{"formula": "Ir4Fe4Cr", "sg": "I4/mmm, #139", "xc": "MACE-MPA-0 (machine-learned potential)", "remark": "doubtful: the cell and its end members may not have kept one structure", "energy of mixing from Fe5Ir4 and Cr5Ir4 in the I4/mmm structure [meV/atom]": -4.270}